Crystal; Space group; Method; Result
rhombohedral ZnHgSe2; #160; PBE+D3(BJ)+U; "conventional cell volume (hexagonal axes) 308.2 Å³; number of formula units Z 3"
orthorhombic Al3Ni3Zr2Y; #44; PET-OMat-S (machine-learned potential); "conventional cell volume 599.8 Å³; number of formula units Z 4; volume per atom 16.66 Å³"
monoclinic Cd2Cu4Ge2SeSTe6; #8; N12; "conventional cell volume 843.0 Å³; number of formula units Z 2"
orthorhombic AgBTeSe; #24; LDA; conventional cell volume (16 atoms) 328.8 Å³
rhombohedral Fe6LiGe4; #166; PBE; conventional cell volume (hexagonal axes, 33 atoms) 427.3 Å³
Cd3Be2Se4Te; Imm2; HSE06; conventional cell volume (Z = 2) 489.6 Å³
TaMo; Pm-3m; AM05; "conventional cell volume (2 atoms) 32.69 Å³; volume per atom 16.35 Å³"
tetragonal CdSr2O2ClBr; #107; PBEsol+D3; conventional cell volume (14 atoms) 279.9 Å³
monoclinic Al4La2Sr6O15; #5; HSE06; "conventional cell volume (Z = 2) 826.7 Å³; volume per atom 15.31 Å³"
tetragonal SnRuSr2O6; #123; SevenNet-l3i5 (machine-learned potential); conventional cell volume (10 atoms) 133.3 Å³
monoclinic Sb3AsSe8; #8; r²SCAN+D3(BJ); conventional cell volume (Z = 2) 641.9 Å³
hexagonal Tl6Hg2Sb; #189; r2SCAN; "conventional cell volume (Z = 1) 276.0 Å³; volume per atom 30.67 Å³"